Simulation summary

r²SCAN predicts that NiIr in R3̄m, rhombohedral has an interband ε2 at 3 eV of 14 and an interband ε2 at 5 eV of 5.8.
r²SCAN predicts that Sc₃ZrP₄ in Cmmm, orthorhombic has an interband ε2 at 0.5 eV of 3.4, an interband ε2 at 0.75 eV of 5.2, an interband ε2 at 1 eV of 7.7, an interband ε2 at 1.25 eV of 8.7, an interband ε2 at 1.5 eV of 8.5 and an interband ε2 at 2 eV of 10.